[r²SCAN+SOC] Hf2VSSe5 (P3m1, no. 156): magnetic moment per atom = 0.12 μ_B/atom
[GGA-PBEsol] Ba2Hg (I4/mmm): bulk elastic modulus = 18 GPa
[MS-PBEl] Sc6MgZnN2 (R32) (remark: doubtful: it includes the strain energy of another functional's geometry): formation enthalpy = -0.86 eV/atom
[HSE] LuCoPO (P4/nmm), -1.5% biaxial strain in the (001) plane: calculated bandgap energy = 0.00 eV